First-principles data

Q: What does r²SCAN+U give for SrCu3Cr4O12 (Im-3)?
A: The magnetic moment is 0.00 μB/formula unit.

Task: estimate the r²SCAN result for lanthanum metaphosphate (LaP3O9) (No. 20).
Answer: total magnetic moment per formula unit 0.00 μB

Q: What does HSE give for stannite copper zinc germanium selenide (No. 121)?
A: The magnetic moment per formula unit is 0.00 μB.

Q: What does r²SCAN+rVV10 give for La2IrGe2 (No. 12)?
A: The net moment is 0.00 μB/formula unit.

Task: estimate the BLYP result for LuCoC2 (Amm2).
Answer: net moment per formula unit 0.00 μB

Q: What does r²SCAN+rVV10 give for BeInGaTe4 (No. 82)?
A: The net magnetic moment is 0.00 μB/formula unit.

Q: What does r²SCAN give for Ba5Ca2Rh3 (No. 36)?
A: The total magnetic moment is 0.00 μB per formula unit.

Task: estimate the r²SCANh result for RbMg2Se2Br (No. 44).
Answer: M_tot 0.00 μB per formula unit

Task: estimate the r²SCAN result for Li2MgO2 (P-3m1).
Answer: magnetic moment 0.00 μB/formula unit

Task: estimate the r²SCAN result for SrCuF4 (No. 140).
Answer: total spin moment per formula unit 0.00 μB

Q: What does r²SCAN give for Na2ZnSiSe4 (No. 82)?
A: The magnetic moment per formula unit is 0.00 μB.

Q: What does r²SCAN+rVV10 give for La2InGe2 (P4/mbm)?
A: The M_tot per f.u. is 0.00 μ_B.

Q: What does r²SCAN give for BaMgCdBiSb (No. 10)?
A: The total spin moment is 0.00 μB per formula unit.

Task: estimate the GGA-PBE result for lanthanum ferrite (LaFeO3) (No. 221) (remark: another spin order may be lower).
Answer: magnetic moment per formula unit 2.70 μB

Q: What does r²SCAN give for MgBeSi2N4 (I-4)?
A: The magnetic moment is 0.00 μB/formula unit.

Task: estimate the BLYP result for CdNi2O4 (No. 227) (remark: another spin order may be lower).
Answer: net moment 2.00 μB/formula unit

Q: What does r²SCAN give for Cs9Mo6Re5O40 (No. 1)?
A: The net magnetic moment is 0.00 μB per formula unit.

Task: estimate the r²SCAN result for Sc5CoNi4 (No. 123).
Answer: total magnetic moment per formula unit 0.00 μB

Task: estimate the r²SCAN result for NaLiF2 (No. 166).
Answer: net magnetic moment 0.00 μB per formula unit

Task: estimate the HSE result for Pt4NiAl2Co3 (No. 38) (remark: another spin order may be lower).
Answer: magnetic moment 7.65 μB per formula unit

Task: estimate the r²SCAN result for IrNi6Ag5 (No. 71) (remark: another spin order may be lower).
Answer: total magnetic moment 4.3 μB per formula unit

Task: estimate the GGA-PBE result for GdBN2 (No. 166).
Answer: magnetic moment 0.00 μB/formula unit

Task: estimate the r²SCANh result for Be15CdSi16As32 (I-4).
Answer: total spin moment 0.00 μB/formula unit

Task: estimate the r²SCAN result for Pd4Cu3Ga2 (I4/mmm).
Answer: total magnetic moment 0.00 μB/formula unit